Calculated properties

Ni₂Pd₄CuZn (P4/mmm) by DFT (r2SCAN) -> magnetic moment 0.0 μB/atom